{"compound": "Ir2MnSb", "space_group": "I4/mmm", "method": "r2SCAN meta-GGA", "volume of the conventional unit cell [Å³]": 124.1, "number of formula units Z": 2, "volume per atom [Å³]": 15.51}